When Mo2CaBa3O9 [C2] is calculated with r²SCAN+U, the logarithmic volume derivative of the magnetic moment is 0.52 and the K is 118 GPa.
When InGaSb2(100) (P-4m2) [zincblende (110)] covered by InAs(110) (F-43m), fit 3 is calculated with r²SCAN+rVV10 (remark: this method missed its lab check), the Ev(InAs) - Ev(InGaSb2) is -0.66 eV and the Ec(InAs) - Ec(InGaSb2) is -0.49 eV.
We ran DFT (r2SCAN) on Sc4Pd2AgGa [R-3m] and found that its L* is 66, its CIELAB a* is 7, its CIE b* is 6 and its CIELAB chroma C* is 9.
We ran r²SCAN+rVV10 with HSE06 band edges on substitutional Mo on the Ta site in TaI2Cl3 [P-1] (in equilibrium with the host's decomposition products) and found that its formation energy (charge +1, Fermi level at VBM) is 1.47 eV, its formation energy (charge 0, Fermi level at VBM) is 1.96 eV, its formation energy (charge -1, Fermi level at VBM) is 3.52 eV and its formation energy (charge -2, Fermi level at VBM) is 6.17 eV.
When Sn2RhNi [Pmc2_1] is calculated with DFT (r2SCAN), the atomic volume is 17.7 Å^3/atom.
When interstitial H in MgTeO4 [P2/c] is calculated with DD-RSH-CAM (remark: further charges may be stable), the charge-state transition level (+/-) referenced to the VBM is 4.68 eV and the charge-state transition level (+/-) under the CBM is 0.65 eV.
We ran rVV10 on Ti2SnS5Se [Cm] and found that its atomic volume is 21.9 Å^3/atom.
We ran DFT (r2SCAN) on NbZnO3F [C2/m] and found that its F 2p PDOS per atom integrated over occupied states is 5.7 and its F 2p-band center vs. VBM (occupied states) is -3.79 eV.
When GdZnGa [P63/mmc] is calculated with DFT (r2SCAN), the N(EF) is 0.52 per eV per atom.
When hole carriers in PdLa2BaO5 [P4/mbm] is calculated with r²SCAN + SOC, the absolute Seebeck coefficient S(T = 600 K) at doping level N = 1e+18 cm⁻³ is 818 μV K⁻¹, the absolute Seebeck coefficient S(T = 600 K) at doping level N = 1e+19 cm⁻³ is 620 μV K⁻¹, the absolute Seebeck coefficient S(T = 600 K) at doping level N = 1e+20 cm⁻³ is 422 μV K⁻¹ and the absolute Seebeck coefficient S(T = 600 K) at doping level N = 1e+21 cm⁻³ is 227 μV K⁻¹.
When In substituting for Ge in Na2TiGeO5 [P4/nmm] (1 in 4) is calculated with SevenNet-l3i5 (machine-learned potential), the ΔE_sub is 2.78 eV.
We ran hybrid DFT (HSE06) on a Nd vacancy in Nd4Na5Si4O16F [I-4] (remark: further charges may be stable; 4f levels left out) and found that its charge-state transition level (0/-) referenced to the VBM is 1.11 eV, its charge-state transition level (0/-) under the CBM is 5.21 eV, its charge-state transition level (-/3-) referenced to the VBM is 2.04 eV and its charge-state transition level (-/3-) under the CBM is 4.29 eV.
We ran DFT (r2SCAN) on La2NiRh2 [Immm] (remark: metallic, and in good metals electrons carry most of the heat) and found that its Pugh's ratio B/G is 6.48, its speed of sound (longitudinal) is 3.72 km s⁻¹, its transverse sound velocity is 1.33 km s⁻¹, its average sound velocity is 1.51 km s⁻¹, its T_Debye is 164 K and its theoretical minimum κL is 0.47 W/m-K.
We ran r²SCANh on Ba8Ti3Nb4O24 [P-3m1] and found that its clamped-ion dielectric permittivity ε(∞) is 4.84, its minimum optical phonon frequency at q = 0 is -222 cm⁻¹ and its maximum zone-center phonon frequency with LO-TO splitting is 883 cm⁻¹.
We ran DFT (r2SCAN) on Sn2Ni2La3 [Immm] and found that its ε″ (interband, 3 eV) is 11 and its ε″ (interband, 5 eV) is 7.3.
When ZrPdZn2 [Cmcm] is calculated with DFT (r2SCAN), the L* is 79, the CIELAB a* is -2, the CIE b* is 3 and the CIELAB chroma C* is 3.